r²SCAN run on Ir4PtSc5 (space group P4/mmm, #123) finished: energy above the convex hull = 8 meV per atom, cohesive energy = 6.58 eV/atom, D(E_F) = 0.29 per eV per atom, unenhanced Sommerfeld coefficient γ = 6.8 mJ/(mol K²), volumetric mass density = 11.75 g/cm^3, formation enthalpy with spin-orbit coupling = -1.131 eV/atom
r²SCAN run on Hf2PdSi2 (space group P4/mbm, #127) finished: energy above the convex hull = 53 meV per atom, cohesive energy = 6.11 eV/atom, D(E_F) = 0.35 per eV per atom, unenhanced Sommerfeld coefficient γ = 4.10 mJ/(mol K²), volumetric mass density = 10.51 g/cm^3, formation enthalpy with spin-orbit coupling = -0.876 eV/atom
r²SCAN run on AgAu7 (space group Fm-3m, #225) finished: energy above the convex hull = 1 meV per atom, cohesive energy = 3.38 eV/atom, D(E_F) = 0.26 per eV per atom, unenhanced Sommerfeld coefficient γ = 4.80 mJ/(mol K²), volumetric mass density = 17.65 g/cm^3, formation enthalpy with spin-orbit coupling = -0.028 eV/atom
r²SCAN run on Zn5In (space group P4/mmm) finished: energy above the convex hull = 95 meV per atom, cohesive energy = 1.53 eV/atom, D(E_F) = 0.28 per eV per atom, unenhanced Sommerfeld coefficient γ = 3.90 mJ/(mol K²), volumetric mass density = 7.48 g/cm^3
r²SCAN run on CoSn3Ti5 (space group P63/mcm, #193) finished: energy above the convex hull = 10 meV per atom, cohesive energy = 4.60 eV/atom, D(E_F) = 0.79 per eV per atom, unenhanced Sommerfeld coefficient γ = 16.74 mJ/(mol K²), volumetric mass density = 6.83 g/cm^3, formation enthalpy with spin-orbit coupling = -0.387 eV/atom
r²SCAN run on AgMg6Zn (space group I4/mmm, #139) finished: energy above the convex hull = 42 meV per atom, cohesive energy = 1.88 eV/atom, D(E_F) = 0.30 per eV per atom, unenhanced Sommerfeld coefficient γ = 5.68 mJ/(mol K²), volumetric mass density = 3.30 g/cm^3
r²SCAN run on Ba5Rh2 (space group C2/c, #15) finished: energy above the convex hull = 44 meV per atom, cohesive energy = 3.19 eV/atom, D(E_F) = 0.68 per eV per atom, unenhanced Sommerfeld coefficient γ = 11.27 mJ/(mol K²), volumetric mass density = 5.41 g/cm^3
r²SCAN run on CCoFe2Sn (space group Cmmm, #65) finished: energy above the convex hull = 265 meV per atom, cohesive energy = 4.82 eV/atom, D(E_F) = 0.42 per eV per atom, unenhanced Sommerfeld coefficient γ = 5.00 mJ/(mol K²), volumetric mass density = 8.49 g/cm^3, formation enthalpy with spin-orbit coupling = 0.167 eV/atom